crystal	theory	remark	static dielectric constant
amorphous HfTaLaOx (Hf:Ta:La = 79:16:5)	r²SCAN	a learned potential made the glass	19.859
amorphous As–Se–S (21 at.% As, 67 at.% Se and 12 at.% S)	r²SCAN	a learned potential made the glass	8.644
amorphous Zn₀.₆₉In₀.₁₆Mg₀.₁₅Ox	r²SCAN	a learned potential made the glass	11.902
amorphous Sn₀.₆₈Ga₀.₃₂Ox	r²SCAN	a learned potential made the glass	13.277
amorphous Al₀.₄₉La₀.₃₄Ba₀.₁₇Ox	r²SCAN	a learned potential made the glass	15.136
amorphous Hf₀.₅Al₀.₃Ta₀.₂Ox	r²SCAN	a learned potential made the glass	16.010
amorphous Ge–As–S (21 at.% Ge, 20 at.% As and 59 at.% S)	r²SCAN	a learned potential made the glass	7.480
amorphous Hf-Al-O-N (cation ratio Hf:Al = 77:23, N/(N+O) = 0.08)	r²SCAN	a learned potential made the glass	17.985
amorphous Si88Al12 oxynitride with 11% N	r²SCAN	a learned potential made the glass	4.672
amorphous Al₀.₅₄Hf₀.₃₆La₀.₁Ox	r²SCAN	a learned potential made the glass	14.601
amorphous Si24Ge22S48Te6	r²SCAN	a learned potential made the glass	8.530
amorphous Al-Si-O-N (cation ratio Al:Si = 58:42, N/(N+O) = 0.18)	r²SCAN	a learned potential made the glass	7.104
amorphous Hf₀.₅₇Ti₀.₂₃Mg₀.₂Ox	r²SCAN	a learned potential made the glass	18.9
amorphous Hf53Ta25Si22 oxide	r²SCAN	a learned potential made the glass	13.970
amorphous Si₀.₅₅Al₀.₃₅La₀.₁Ox	r²SCAN	a learned potential made the glass	6.79
amorphous La-Si-O-N (cation ratio La:Si = 53:47, N/(N+O) = 0.18)	r²SCAN	a learned potential made the glass	16.309